Task: estimate the r²SCAN result for Ta₅W₄Ru (space group P4/mmm).
Answer: worst-axis resistivity scaling figure of merit ρ0 × λ 18.0 ×10⁻¹⁶ Ω m²

Task: estimate the G0W0@PBEsol result for Ni₃Cu (space group I4/mmm).
Answer: electron lifetime at 2 eV (G0W0 on PBEsol) 4.9 fs, hot-electron inelastic scattering length at 2 eV by G0W0 starting from PBEsol 5.6 nm, hot-electron inelastic scattering length at 5 eV by G0W0 starting from PBEsol 1.9 nm, hole lifetime at 2 eV (G0W0 on PBEsol) 1.5 fs, hot-hole inelastic scattering length at 2 eV by G0W0 starting from PBEsol 0.3 nm and IMFP of majority-spin electrons relative to minority-spin electrons at 2 eV (single-shot GW, PBEsol orbitals) 2.9

Task: estimate the r²SCAN result for CuPO₃ (space group R3̄).
Answer: energy above the ground-state hull 73 meV per atom, cohesive energy Ec 4.86 eV atom⁻¹ and D_calc 3.08 g/cm^3

Q: What does r2SCAN with HSE06 band edges give for Y on InGaAs2(001) (remark: this method failed a lab check: a barrier's change between two contacts on one III–V crystal; this method failed a lab check: a barrier's change between two nitrides or other such compounds on Si or Ge)?
A: The p-type Schottky barrier height is 0.82 eV.

Task: estimate the HSE result for CsNaH₂ (space group R3m).
Answer: volume 22.2 Å3/atom

Task: estimate the r²SCAN result for NbCoIr2 (space group Amm2).
Answer: theoretical Eg (with SOC) 0.00 eV

Q: What does r²SCAN give for SrBiF₅ (space group Pbcm)?
A: The first-neighbor distance r(Bi–F) is 2.10 Å and the first-neighbor distance r(Sr–F) is 2.48 Å.

Task: estimate the r²SCAN result for Ca₂Pd₃AuAs₄ (space group P4̄m2).
Answer: ε2 at 3 eV excluding the intraband (Drude) term 8.1 and ε2 at 5 eV excluding the intraband (Drude) term 6.7